r²SCAN+rVV10 run on Na3NpGe2Se6 [C2/m] finished: density of states at the Fermi level with spin-orbit coupling = 0.29 per eV per atom